Calculations on K4ZrS4 [P-1] with r²SCAN+rVV10 yield a nearest-neighbour Zr–S distance of 2.39 Å and a nearest-neighbour K–S distance of 3.06 Å.
With r²SCAN, we obtain for Cu3Al2 intermetallic [R-3m] a density of states at the Fermi energy of 0.16 per eV per atom.
With HSE06, we obtain for Cs2GeCl5Br [I4mm] an enthalpy of formation of -1.5 eV/atom.
Calculations on HfMoS3Te [P3m1] with rVV10 yield a lowest q = 0 optical phonon frequency ν_opt (minus sign if imaginary) of 20.48 cm-1.
Calculations on the (100) surface of TiS3 [P21/m] (ending in S over S and Ti, from the bulk band edges) with HSE06 yield a surface electron affinity of 4.5 eV.
With r²SCAN+rVV10, we obtain for a film of Ag (111) on Ca-terminated CaSnO3 (010) (orthorhombic perovskite type) (remark: this method failed a lab check: a work of adhesion's change between two substrates) a work of separation of 0.75 J/m², a W_adh (upper limit 2 × metal surface energy) of 0.75 J/m² and an equilibrium wetting angle θ_eq of 113 °.
Calculations on Cu2Al3 intermetallic [P-3m1] with r²SCAN yield a one-dimensional r.m.s. amplitude of vibration of copper atoms at 298 K of 0.085 Å and a one-dimensional r.m.s. amplitude of vibration of aluminum atoms at 298 K of 0.088 Å.
With SOGGA, we obtain for Rb5H4Cl [Immm] a total (electronic + ionic) dielectric constant of 9.
Calculations on NiRh4Zn2Ge (nickel rhodium zinc germanide) [P4/mmm] with r²SCAN yield a density of states at the Fermi energy of 0.28 per eV per atom.
With r²SCAN, we obtain for Ti4In2C (titanium indium carbide) [Pnnm] a bulk modulus B of 112 GPa.
Calculations on Ti3Ag intermetallic [P4/nmm] with r²SCAN yield a ħω_p of 3.60 eV, an RMS Fermi velocity of 2.93 ×10⁵ m/s, a ρλ of 12.3 ×10⁻¹⁶ Ω m², a smallest principal plasma frequency of 2.83 eV, an ω_p,max of 3.93 eV and an electrical resistivity times electron mean free path (ρ·λ) for transport along the best axis of 10.3 ×10⁻¹⁶ Ω m².
With r²SCAN+SOC, we obtain for a (010) slab of PtSbSe [Pmn2_1] (10.3 Å thick layer) (remark: doubtful: it includes the strain energy of another functional's geometry) a surface energy per unit area of 1.3 J/m².